Computed values

C14H4N2O8Zn2 (P4_2/mnm) by r2SCAN+rVV10 -> theoretical band gap 2.75 eV
zircon-type ZrSiO4, single point on the r2SCAN geometry by PBE0 -> theoretical band gap 7.22 eV; vs observed: band gap 6.5 eV (body-centred tetragonal, approximate experimental value)